At the r2SCAN meta-GGA level, SiO₂ (silica) (space group R-3c, no. 167) shows a unit cell volume (hexagonal axes) of 1509 Å³ and a number of atoms in the cell of 144.